When SrMnBi2 (I-4m2, no. 119) is calculated with r2SCAN+rVV10, the total magnetic moment per formula unit is 0.00 μB.
We ran r2SCAN on Dy2SnSe (I41/amd, no. 141) (remark: 4f moments left out) and found that its total magnetic moment per formula unit is 0.00 μB.
When Hf9Os7Hg2Sb2 (P4mm, no. 99) is calculated with r2SCAN+rVV10, the total magnetic moment per formula unit is 0.00 μB.
We ran r2SCAN on AlMoSbO6 (P-31c) and found that its total magnetic moment per formula unit is 0.00 μB.
When NiTe7O15 (P1, no. 1) is calculated with HSE06+D3, the total magnetic moment per formula unit is 2.00 μB.
We ran HSEsol on Cd31PoSe24S8 (Cm, no. 8) and found that its total magnetic moment per formula unit is 0.00 μB.
We ran r2SCAN on Sc7Zr2S11 (P-1, no. 2) and found that its total magnetic moment per formula unit is 0.00 μB.
When CdFeNi4O8 (F-43m, no. 216) is calculated with r2SCAN, the total magnetic moment per formula unit is 0.00 μB.
When PtSc6Cl10 (P-1, no. 2) is calculated with r2SCAN+rVV10, the total magnetic moment per formula unit is 0.00 μB.
We ran r2SCAN+U on Ca3MoO5 (Cmcm, no. 63) and found that its total magnetic moment per formula unit is 0.00 μB.
We ran r2SCAN on ScNiPb (Pnma, no. 62) and found that its total magnetic moment per formula unit is 0.00 μB.
We ran optB88-vdW+SOC on MnCrAl6 (P4/mmm, no. 123) (remark: another spin order may be lower) and found that its total magnetic moment per formula unit is 2.88 μB.